Within PBE, Zn2SSe in F-43m is found to have an energy relative to the R3m order of 0.009 meV/atom.